With DFT-r2SCAN, we obtain for vulcanite copper monotelluride a volume of the conventional unit cell (Z = 2) of 96.60 Å³ and a volume per atom of 24.15 Å³.
Calculations on CoRu2Sb in P4/mmm, No. 123 with DFT-PBEsol (remark: not the ground state) yield a unit cell volume of 56.69 Å³, a number of formula units Z of 1 and a volume per atom of 14.17 Å³.